Q: What does HSE03 give for TaWAl₂ (Pm)?
A: The lowest zone-centre optic mode frequency (negative when imaginary) is 133.0 cm-1.

Task: estimate the DFT (PBEsol) result for PbSi₇C₈ (R3m).
Answer: lowest zone-centre optic mode frequency (negative when imaginary) 58.85 cm-1

Q: What does r2SCAN+D3(BJ) give for RbCa₂Cl₅ (Immm) (at 6 GPa)?
A: The lowest zone-centre optic mode frequency (negative when imaginary) is 89.31 cm-1, the average ε_∞ is 3.039 and the orientationally averaged refractive index in the long-wavelength limit is 1.743.

Q: What does r2SCAN+D3(BJ) give for C₃H₆NSb (C2/c)?
A: The lowest zone-centre optic mode frequency (negative when imaginary) is 23.00 cm-1.

Task: estimate the HSE06 hybrid DFT result for Mg₄ScAg (P4/mmm).
Answer: lowest zone-centre optic mode frequency (negative when imaginary) 83.49 cm-1

Task: estimate the optPBE-vdW result for RuPtO₄ (Cmmm) (at 4 GPa).
Answer: lowest zone-centre optic mode frequency (negative when imaginary) -59.66 cm-1

Task: estimate the DFT (PBEsol) result for LaSe2 (P21/c).
Answer: lowest zone-centre optic mode frequency (negative when imaginary) 42.20 cm-1

Task: estimate the DFT (PBEsol) result for Nb₅Zn (P-62m).
Answer: lowest zone-centre optic mode frequency (negative when imaginary) -74.78 cm-1

Q: What does HSE06 hybrid DFT give for TiNiCoAl (F-43m) (remark: doubtful: a missing or small moment may come from starting with too little spin, or none)?
A: The lowest zone-centre optic mode frequency (negative when imaginary) is 143.7 cm-1.

Q: What does r2SCAN+D3(BJ)-ATM give for BaSr2Bi2O6 (I4/mmm)?
A: The lowest zone-centre optic mode frequency (negative when imaginary) is -63.26 cm-1, the average ε_∞ is 5.359 and the orientationally averaged refractive index in the long-wavelength limit is 2.315.

Task: estimate the DFT-LDA result for TiGe (Cmmm).
Answer: lowest zone-centre optic mode frequency (negative when imaginary) 81.39 cm-1

Task: estimate the SG4 result for hexagonal ZnTiO₃ (-1.2% biaxial strain in the (0001) plane).
Answer: lowest zone-centre optic mode frequency (negative when imaginary) 140.5 cm-1, average ε_∞ 5.856, orientationally averaged refractive index in the long-wavelength limit 2.420 and birefringence n_∥ − n_⊥ relative to the optic axis -0.215